r2SCAN run on Sr2YPd4Sn3 (P-4m2) (remark: metallic, and in good metals electrons carry most of the heat) finished: longitudinal sound speed = 3.75 km/s, transverse sound speed = 1.61 km/s, mean sound speed = 1.82 km/s, Debye temperature = 187 K, minimum lattice thermal conductivity = 0.47 W/(m K)